Calculations on La₂Ni₃AgSn₄ in P4̄m2 with r2SCAN meta-GGA yield a resistivity times mean free path along worst axis of 21.1 ×10⁻¹⁶ Ω m².
With PET-OMAD-S (machine-learned potential), we obtain for Sr₆TiO₈ in Fm3̄m a lowest optical phonon at the zone centre (negative if imaginary) of 71.64 cm⁻¹, a mean lattice thermal conductivity at 300 K of 3.865 W/(m K) and a mean lattice thermal conductivity at 300 K with a single isotope of each element of 3.873 W/(m K).
Calculations on P63/mmc Nb4AlC3(0001) on P63mc MgTe(11-20) with r2SCAN+rVV10 yield a shortest distance across of 2.83 Å and an interface dipole of 0.659 eV.
Calculations on LaZrC in Pmmn with r2SCAN meta-GGA yield a resistivity at 300 K of 59.5 μΩ cm.
With r2SCAN+rVV10, we obtain for TlAg2InTe4 in I-4 an electrons per atom (filled shells, Tl 6s) of 1.4, a band centre from the valence band top (filled shells, Tl 6s) of -6.80 eV, an electrons per atom (filled shells, Tl 6p) of 1.6, an electrons per atom (filled shells, Ag 4d) of 9.9, a band centre from the valence band top (filled shells, Ag 4d) of -3.97 eV and an electrons per atom (filled shells, In 5s) of 1.1.
Calculations on Ti2MnNiIr2Ga2 in P-4m2 with r2SCAN meta-GGA yield a quadrupole coupling size (Mn) of 14.6 MHz, a highest NQR line (Mn) of 4.37 MHz, a field gradient Vzz (Ni) of -2.59 ×10²¹ V/m², a field gradient's asymmetry (Ni) of 0.00, a quadrupole coupling size (Ni) of 10.1 MHz and a highest NQR line (Ni) of 5.07 MHz.
Calculations on a V_{Au}× center in Pt₅AuZn₂ in Pbam (32-site supercell, all Δμ = 0 relative to the elemental phases) with HSE06 hybrid DFT (remark: doubtful: it includes the strain energy of another functional's geometry) yield a defect formation energy of 1.30 eV.
Calculations on KMo₂O₂Cl₇ in C2/c with r2SCAN+U+rVV10 yield an electron mass (at 2° from c) of 9.8 m_e, an electron mass (along b) of 15 m_e and an electron mass (at 2° from the normal to the bc plane) of 25 m_e.
With r2SCAN+U, we obtain for ZnMn(CO₃)₂ in R3̄ a bulk over shear modulus of 2.35, a longitudinal sound speed of 6.89 km/s, a transverse sound speed of 3.59 km/s, a mean sound speed of 4.02 km/s, a Debye temperature of 558 K and a minimum lattice thermal conductivity of 1.7 W/(m K).
Calculations on electrons in Sr2TiO4 in P21/c with r2SCAN + SOC yield a highest power factor over relaxation time (300 K) of 7.4 ×10¹⁰ W/(m K² s), a highest power factor over relaxation time (600 K) of 13 ×10¹⁰ W/(m K² s) and a highest power factor over relaxation time (900 K) of 15 ×10¹⁰ W/(m K² s).
Calculations on CaGa6 in P4/mmm with GGA-PBEsol yield a density of states within about 0.2 eV of the Fermi level of 0.297 states/eV per atom.
Calculations on a (1 0 0) slab of Ca₂P₂S₆ in P2₁/c (outermost layer S, subsurface S and Ca) with r2SCAN meta-GGA yield a tensile surface stress averaged over directions of 0.0 N/m.
With r2SCAN+rVV10, we obtain for Pm-3m BaMoO3(100) on Fm-3m Pt(100) a work of separation of 2.83 J/m², a shortest distance across of 2.29 Å and a contact potential of -2.75 eV.
Calculations on Heusler MnCo₂Si in Fm3̄m (under biaxial strain of +4.5% in the (110) plane) with BLYP yield a lowest optical phonon at the zone centre (negative if imaginary) of 165.2 cm⁻¹.
Calculations on a (112̄0) slab of CaCdPH in P6₃mc (film 8.4 angstroms in thickness) with GGA-PBEsol yield a surface ionization energy of 4.31 eV.
Calculations on K₅V₃Cl₁₂ in P6̄2m with r2SCAN+U+rVV10 yield a field gradient Vzz (V) of 3.00 ×10²¹ V/m², a field gradient's asymmetry (V) of 0.31, a quadrupole coupling size (V) of 3.78 MHz and a highest NQR line (V) of 0.802 MHz.
With r2SCAN meta-GGA, we obtain for Sc₄SiAsTe₂ in P2/m an elastic constant (C11) of 141 GPa, an elastic constant (C12) of 39.3 GPa, an elastic constant (C13) of 48.4 GPa, an elastic constant (C22) of 140 GPa, an elastic constant (C23) of 49.0 GPa and an elastic constant (C33) of 128 GPa.
With r2SCAN meta-GGA, we obtain for Li₅AgH₄At₂ in C222 a volume of 16.1 Å³ per atom.
Calculations on an Al_{Zn} center in brannerite-type zinc metavanadate with r2SCAN with HSE06 band edges (remark: further charges may be stable) yield an emission width at 300 K (hole capture at charge 0) of 0.52 eV.
Calculations on C₇H₅CuN₃O₂ in Pnma with r2SCAN+rVV10 yield a hole mass (along b) of 5.1 m_e, a hole mass (along c) of 19 m_e and a hole mass (along a) of 25 m_e.
With HSE06 + SOC, we obtain for the In₀.₃₇₅Ga₀.₆₂₅N/In₀.₀₆₂₅Al₀.₈₁₂₅Ga₀.₁₂₅N interface on ZnO(0001) an electron barrier from the first layer into the second of 1.66 eV, a theoretical first layer's gap of 1.87 eV and a theoretical second layer's gap of 4.21 eV.
With r2SCAN meta-GGA, we obtain for Pd6SnBi2 in I4mm an energy of formation of -0.35 eV per atom.
With r2SCAN meta-GGA, we obtain for RhSbS in P2₁3 (at 300 kelvin) a median free path (heat carriers) of 120 nm, a median speed (heat carriers) of 2.9 km/s and a median lifetime (heat carriers) of 39 ps.
With r2SCAN+rVV10, we obtain for HfZr₂Bi₃ in Cmcm a shear modulus of 56.6 GPa, a Young's modulus of 142 GPa, a Poisson ratio of 0.25, a density of 11 g/cm³, a hydrostatic bulk modulus of 93.7 GPa and a universal anisotropy index of 0.64.